First-principles data

DFT (r2SCAN) predicts that Ti3ZrHf2N6 (space group C2/m, No. 12) (under 9 GPa pressure) has a lattice constant a of 5.354 Å, a lattice constant b of 9.275 Å, a lattice constant c of 5.308 Å, a density of 9.043 g/cm³, a mean distance to the nearest neighbour of 2.148 Å and a shortest distance from N to its first shell of neighbours of 2.123 Å.
DFT (r2SCAN) gives InRuCaGe2 (space group Pmmn, No. 59) a net moment of 0.00 μB/atom.
DFT (r2SCAN) gives Hf6PdSb2 (space group P-62m) an interband ε2 (0.5 eV) of 26, an interband ε2 (0.75 eV) of 31, an interband ε2 (1 eV) of 25, an interband ε2 (1.25 eV) of 29, an interband ε2 (1.5 eV) of 31 and an interband ε2 (2 eV) of 20.
hybrid DFT (HSE06) gives Ca3YLu2Rh6 (space group Cmmm) a calculated band gap of 0.00 eV.
DFT (r2SCAN) gives Sr4NiPd3B4N4 (space group Pm) a shear modulus of 31 GPa and a Young's modulus of 80 GPa.
r²SCAN+U shifted to the HSE06 gap gives In2FeNa3O6 (space group C2/m, No. 12) a refractive index at 589 nm (perpendicular to the ab plane) of 1.87, a refractive index at 589 nm (at 4° from b) of 1.99 and a refractive index at 589 nm (at 4° from a) of 2.00.
r²SCAN+rVV10 with HSE06 band edges gives monoclinic Ga2O3 (100) with a CuFeO2 (01-12) overlayer a valence offset (film less substrate) of 2.24 eV and a conduction offset (film less substrate) of -0.213 eV.
DFT (r2SCAN) gives the (110) surface of CuAl2O4 (space group I41/amd) a surface ionization energy of 5.56 eV.
DFT (r2SCAN) gives Zr4IrZn (space group I422) a field gradient Vzz (Zr) of -7.27 ×10²¹ V/m², a field gradient's asymmetry (Zr) of 0.97, a quadrupole coupling size (Zr) of 30.9 MHz, a highest NQR line (Zr) of 8.22 MHz, a field gradient Vzz (Zn) of -0.06 ×10²¹ V/m² and a field gradient's asymmetry (Zn) of 0.00.
r²SCAN+D3(BJ)-ATM gives tetragonal scheelite bismuth vanadate ((001)-plane biaxial strain: -1%) an energy relative to the unstrained cell of 1.905 meV/atom and a mean in-plane stress, positive in tension of -2.444 GPa.
r²SCAN+rVV10 predicts that the (10-3) surface plane of ZrScSe6 (space group Pm, No. 6) has a surface energy of 0.28 J/m2.
r²SCAN+rVV10 predicts that cadmium cyanamide (space group P2_1/c, No. 14) (constrained to the HgCN2 lattice) has a highest zone-centre vibration of the computed cell of 1985 cm⁻¹.
rSCAN gives Rb2NaP (space group P63/mmc) (-1.5% biaxial strain in the (0001) plane) a calculated band gap of 0.60 eV.
r²SCAN+rVV10 predicts that lanthanum monotelluride (space group P6_3/mmc, No. 194) has a plasma frequency of 1.45 eV, a rms Fermi velocity of 3.62 ×10⁵ m/s, a resistivity times mean free path of 91.2 ×10⁻¹⁶ Ω m², a lowest plasma frequency of 1.34 eV, a highest plasma frequency of 1.64 eV and a resistivity times mean free path along best axis of 73.4 ×10⁻¹⁶ Ω m².
evGW0@r²SCAN gives Zn5PbS4Te2 (space group R3, No. 146) a calculated band gap of 3.10 eV.
DFT-PBEsol predicts that double perovskite cesium sodium indium chloride has a Poisson's ratio (Hill average) of 0.268, a longitudinal speed of sound in a polycrystal of 3.256 km/s, a transverse speed of sound in a polycrystal of 1.834 km/s and an elastic Debye temperature of 197.9 K.
hybrid DFT (HSE06) predicts that glassy GeTe (atomic ratio Ge:Te = 33:67) (remark: a learned potential made the glass) has a calculated gap without tail states of 1.229 eV.
hybrid DFT (HSE06) predicts that YCuSnTe3 (space group P21/m) has a calculated band gap of 1.11 eV.
r²SCAN+rVV10 predicts that SnS2O6F2 (space group P21/c) has an electron mass (at 22° from a) of 1.0 m_e, an electron mass (along b) of 1.4 m_e and an electron mass (at 21° from [101]) of 1.5 m_e.
DFT (r2SCAN) gives PdCo7 (space group P-6m2, No. 187) a largest atomic moment of 1.99 μB, a magnetisation of 1.69 T, a size of the spin polarisation at Fermi level of 69 % and a lead of parallel spins over the best other order of 147 meV per magnetic atom.
r²SCAN+rVV10 gives Rb3PaPu3S8 (space group R-3m) an effective density of valence states at 300 K of 3.2e+20 per cm³, a distance to the next valence band of its spin of 0.58 eV and a distance to the valence top of the other spin of 2.45 eV.
DFT (r2SCAN) gives V4MgS8 (space group P-1, No. 2) an elastic constant (C45) of 1.1 GPa, an elastic constant (C46) of -0.4 GPa and an elastic constant (C56) of 3.5 GPa.
r²SCAN+rVV10 gives glassy Nb–Hf–La–O (16 at.% Nb, 8 at.% Hf, 8 at.% La and 68 at.% O) (remark: a learned potential made the glass) a harmonic heat capacity (500 K) of 0.436 J/(g K) and a harmonic heat capacity (600 K) of 0.450 J/(g K).
r²SCAN+rVV10 predicts that glassy SiAsTe (atomic ratio Si:As:Te = 10:15:75) (remark: a learned potential made the glass) has a mean Born charge (As) of 0.96 e, a mean Born charge (Si) of 1.96 e and a mean Born charge (Te) of -0.43 e.